According to r2SCAN+rVV10, rhombohedral CaO2Tl2 [R-3m, #166] has a lattice vibrational free energy at 50 K of 35 meV atom⁻¹, a lattice vibrational free energy at 100 K of 30 meV atom⁻¹, a lattice vibrational free energy at 200 K of 9 meV atom⁻¹, a lattice vibrational free energy at 298 K of -21 meV atom⁻¹, a lattice vibrational free energy at 600 K of -157 meV atom⁻¹ and a lattice vibrational free energy at 1000 K of -396 meV atom⁻¹.
At the r²SCAN level, triclinic Hf3Lu4O12 [P-1, #2] shows a lattice vibrational free energy at 50 K of 62 meV atom⁻¹, a lattice vibrational free energy at 100 K of 60 meV atom⁻¹, a lattice vibrational free energy at 200 K of 50 meV atom⁻¹, a lattice vibrational free energy at 298 K of 32 meV atom⁻¹, a lattice vibrational free energy at 600 K of -60 meV atom⁻¹ and a lattice vibrational free energy at 1000 K of -239 meV atom⁻¹.
According to r²SCAN, rhombohedral CaN2Sn [R-3m, #166] has a lattice vibrational free energy at 50 K of 61 meV atom⁻¹, a lattice vibrational free energy at 100 K of 60 meV atom⁻¹, a lattice vibrational free energy at 200 K of 52 meV atom⁻¹, a lattice vibrational free energy at 298 K of 36 meV atom⁻¹, a lattice vibrational free energy at 600 K of -50 meV atom⁻¹ and a lattice vibrational free energy at 1000 K of -221 meV atom⁻¹.
According to r²SCAN, CuAlCr4S8 [F-43m] has a lattice vibrational free energy at 50 K of 48 meV atom⁻¹, a lattice vibrational free energy at 100 K of 47 meV atom⁻¹, a lattice vibrational free energy at 200 K of 36 meV atom⁻¹, a lattice vibrational free energy at 298 K of 16 meV atom⁻¹, a lattice vibrational free energy at 600 K of -85 meV atom⁻¹ and a lattice vibrational free energy at 1000 K of -276 meV atom⁻¹.
According to r²SCAN, rhombohedral AsAu3S3 [R3c, #161] has a lattice vibrational free energy at 50 K of 31 meV atom⁻¹, a lattice vibrational free energy at 100 K of 24 meV atom⁻¹, a lattice vibrational free energy at 200 K of -2 meV atom⁻¹, a lattice vibrational free energy at 298 K of -38 meV atom⁻¹, a lattice vibrational free energy at 600 K of -189 meV atom⁻¹ and a lattice vibrational free energy at 1000 K of -450 meV atom⁻¹.
At the r²SCAN level, trigonal BaNbO6Sb [P-31c, #163] shows a lattice vibrational free energy at 50 K of 65 meV atom⁻¹, a lattice vibrational free energy at 100 K of 63 meV atom⁻¹, a lattice vibrational free energy at 200 K of 51 meV atom⁻¹, a lattice vibrational free energy at 298 K of 32 meV atom⁻¹, a lattice vibrational free energy at 600 K of -61 meV atom⁻¹ and a lattice vibrational free energy at 1000 K of -241 meV atom⁻¹.
According to r²SCAN, ThTi2O6 [C2/m] has a lattice vibrational free energy at 50 K of 67 meV atom⁻¹, a lattice vibrational free energy at 100 K of 65 meV atom⁻¹, a lattice vibrational free energy at 200 K of 56 meV atom⁻¹, a lattice vibrational free energy at 298 K of 39 meV atom⁻¹, a lattice vibrational free energy at 600 K of -48 meV atom⁻¹ and a lattice vibrational free energy at 1000 K of -218 meV atom⁻¹.
According to r²SCAN, tetragonal CrO6PdTi [P4_2nm, #102] has a lattice vibrational free energy at 50 K of 74 meV atom⁻¹, a lattice vibrational free energy at 100 K of 73 meV atom⁻¹, a lattice vibrational free energy at 200 K of 67 meV atom⁻¹, a lattice vibrational free energy at 298 K of 54 meV atom⁻¹, a lattice vibrational free energy at 600 K of -21 meV atom⁻¹ and a lattice vibrational free energy at 1000 K of -174 meV atom⁻¹.
According to r2SCAN+rVV10, monoclinic C7H7CoNO6 [C2/c, #15] has a lattice vibrational free energy at 50 K of 186 meV atom⁻¹, a lattice vibrational free energy at 100 K of 185 meV atom⁻¹, a lattice vibrational free energy at 200 K of 179 meV atom⁻¹, a lattice vibrational free energy at 298 K of 170 meV atom⁻¹, a lattice vibrational free energy at 600 K of 118 meV atom⁻¹ and a lattice vibrational free energy at 1000 K of 9 meV atom⁻¹.
According to r²SCAN, tetragonal BaPtSn3 [I4mm, #107] has a lattice vibrational free energy at 50 K of 18 meV atom⁻¹, a lattice vibrational free energy at 100 K of 11 meV atom⁻¹, a lattice vibrational free energy at 200 K of -18 meV atom⁻¹, a lattice vibrational free energy at 298 K of -59 meV atom⁻¹, a lattice vibrational free energy at 600 K of -229 meV atom⁻¹ and a lattice vibrational free energy at 1000 K of -515 meV atom⁻¹.
According to r²SCAN, Gd2W3O12 [C2/c] has a lattice vibrational free energy at 50 K of 70 meV atom⁻¹, a lattice vibrational free energy at 100 K of 68 meV atom⁻¹, a lattice vibrational free energy at 200 K of 56 meV atom⁻¹, a lattice vibrational free energy at 298 K of 38 meV atom⁻¹, a lattice vibrational free energy at 600 K of -55 meV atom⁻¹ and a lattice vibrational free energy at 1000 K of -232 meV atom⁻¹.
According to r²SCAN, hexagonal BBaFO3Zn [P-6, #174] has a lattice vibrational free energy at 50 K of 75 meV atom⁻¹, a lattice vibrational free energy at 100 K of 73 meV atom⁻¹, a lattice vibrational free energy at 200 K of 60 meV atom⁻¹, a lattice vibrational free energy at 298 K of 40 meV atom⁻¹, a lattice vibrational free energy at 600 K of -56 meV atom⁻¹ and a lattice vibrational free energy at 1000 K of -237 meV atom⁻¹.